Simulation summary

| compound | symmetry | case | functional | result |
|---|---|---|---|---|
| film of Sc₃Si₅ on Si(001), with interfacial Ir | - | - | r²SCAN | interface energy 0.50 J/m² |
| orthorhombic NbTl₂RbO₄ | Imm2, No. 44 | - | a thermal average over PBEsol's bands (fitted to HSE06's, with spin-orbit coupling) | electrons' conductivity mass on HSE06's bands 0.703 mₑ |
| orthorhombic Cu₅Ti | Cmmm, No. 65 | - | r²SCAN | volume 12.3 Å³/atom |
| Ru5ZnSi4 | P4/mmm | (110) surface | r²SCAN | adsorption energy of whole N2 in r2SCAN -0.88 eV |